{"compound": "non-crystalline HfO2-MgO-TiO2-SiO2 (molar ratio 60:23:12:5)", "method": "r2SCAN+rVV10", "remark": "a learned potential made the glass; this method failed its lab check; its conductivities tend to be low", "Allen-Feldman thermal conductivity (600 K) [W/(m K)]": 1.01}